First-principles data

NaLiGa$_{2}$Si$_{4}$O$_{12}$ (space group C2) by HSE06 -> calculated energy gap 6.44 eV
glassy HfO$_{2}$-SiO$_{2}$-TiO$_{2}$ (29 mol% SiO$_{2}$ and 13 mol% TiO$_{2}$, balance HfO$_{2}$) by r²SCAN+rVV10 (remark: a learned potential made the glass) -> harmonic lattice specific heat C$_{V}$ at 500 K 0.428 kJ/(kg K), harmonic lattice specific heat C$_{V}$ at 600 K 0.447 kJ/(kg K)
Cu2O (space group P21/m), holes by r²SCAN with spin–orbit coupling (remark: The undoped crystal's own electrons and holes change the coefficient by 10 μV/K or more up to 10²⁰ per cm³ at 300 K, up to 10²⁰ at 600 K and up to 10²¹ at 900 K, and the second set's often at heavier doping and lower temperature too. Those values, of which some even have their sign reversed, hang on the overlap, and on giving electrons and holes the same relaxation time. r2SCAN can close a real gap. HSE06 gives these bands a gap of 0.35 eV) -> Seebeck coefficient α for a doping density of 1e+18/cm³ at 300 K 1 μV/K, Seebeck coefficient α for a doping density of 1e+19/cm³ at 300 K 3 μV/K, Seebeck coefficient α for a doping density of 1e+20/cm³ at 300 K 12 μV/K, Seebeck coefficient α for a doping density of 1e+21/cm³ at 300 K 48 μV/K
R-3c Al2O3(0001) on Fm-3m PbTe(111) by r²SCAN+rVV10 -> interfacial work of separation 1.03 J m-2, shortest nearest-neighbour distance across the interface 2.44 Å, interface dipole potential step ΔV 0.249 eV
Cs$_{2}$Li$_{2}$ZrTe$_{4}$ (space group C222) by r²SCAN+rVV10 -> distance to the convex hull 0.0 meV/atom, cohesive energy 3.55 eV per atom, mass per unit volume 4.36 g/cc, formation energy with SOC -1.237 eV per atom
Ba$_{2}$BiInSe$_{5}$ (space group Cmc2$_{1}$) by HSE06 with spin–orbit coupling -> intrinsic σ/τ along the a axis at 900 K 0.00063 ×10¹⁸ per Ω m s, undoped electrical conductivity over relaxation time along the b axis at 900 K 4.4e-05 ×10¹⁸ per Ω m s, conductivity-to-relaxation-time ratio (undoped, c direction, 900 K) 0.00022 ×10¹⁸ per Ω m s
Tl$_{7}$Ag$_{36}$Te$_{22}$ (space group Fm$\bar{3}$m), Vac$_{Tl}$[0], site 4a at 0 0 0, Tl-rich by r²SCAN+rVV10 -> unrelaxed defect formation energy 0.93 eV, ΔM$_{net}$ 0.0 μB
2H delafossite CuAlO$_{2}$ by r²SCAN -> r2SCAN gap without SOC 2.26 eV
GeCu2O4 (space group C2/c), -1.5% biaxial strain in the (110) plane, other dimensions held by r²SCAN -> net magnetization 0.00 μB/atom
MnIn$_{2}$TiO$_{6}$ (space group R3) by r²SCAN+U -> square root of the c-axis mean-square displacement (MSD) of O at 298 K 0.083 Å, u$_{rms}$ of O perpendicular to c at 298 K 0.075 Å
KPuTe$_{4}$ (space group P4/nbm) by r²SCAN+rVV10 -> calculated energy gap 0.52 eV
Sr$_{3}$B$_{6}$O$_{11}$F$_{2}$ (space group P2$_{1}$), mobile electrons by HSE06 with spin–orbit coupling -> peak relaxation-time-normalized power factor at 300 K 3.2 ×10¹⁰ W/(m K² s), peak relaxation-time-normalized power factor at 600 K 8.8 ×10¹⁰ W/(m K² s), peak relaxation-time-normalized power factor at 900 K 16 ×10¹⁰ W/(m K² s)
HfTi$_{3}$N$_{4}$ (space group Pm$\bar{3}$m) by Eliashberg theory (on r²SCAN's linear response, with PBEsol's spin-orbit correction) -> intrinsic coherence length ξ$_{0}$ (r²SCAN, SOC-corrected where applicable) 37 nm, product λ⟨ω²⟩ of EPC constant and mean square phonon frequency in r2SCAN, with any SOC correction 1137 meV², logarithmic moment ω$_{log}$ of the Eliashberg spectral function at the r2SCAN level, after any spin-orbit correction 27.5 meV
AlCr$_{3}$VS$_{8}$ (space group R3m) by r²SCAN -> distance to the convex hull 6 meV/atom, cohesive energy 4.34 eV per atom, mass per unit volume 3.43 g/cc
CaHfPt$_{2}$ (space group P4/mmm) by r²SCAN -> modulus of rigidity (G) 43.1 GPa, Young modulus 114 GPa, negative ratio of transverse to axial strain 0.32, mass per unit volume 12.6 g/cc, bulk modulus B 107 GPa, universal elastic anisotropy index 0.14
InGaSc$_{2}$N$_{4}$ (space group R3m), on the lattice of InGaAl2N4 by PBEsol -> wavenumber of the lowest-lying optical phonon at the Brillouin zone centre (negative if imaginary) 29.42 cm⁻¹, one-third of the trace of the high-frequency dielectric tensor 6.772, zero-frequency electronic refractive index (directional average) 2.602, Δn (n$_{e}$ − n$_{o}$) 0.006